Task: estimate the r²SCAN with HSE06 band edges result for Ba vacancy in BaNiO2 in Cmcm (in the growth that favours it most) (remark: further charges may be stable).
Answer: energy of formation for net charge -2 with the electron chemical potential at the VBM 3.08 eV

Q: What does r²SCAN with HSE06 band edges give for the Al_Si defect in cubic HfRu2Si in Fm-3m, no. 225 (in the growth limit that most favours this defect) (remark: Its formation energy is below zero at every Fermi level, so either the crystal takes up this defect in bulk, or a competing phase that would limit it isn't listed)?
A: The energy of formation for net charge 0 with the electron chemical potential at the VBM is -0.67 eV and the energy of formation for net charge -1 with the electron chemical potential at the VBM is -0.67 eV.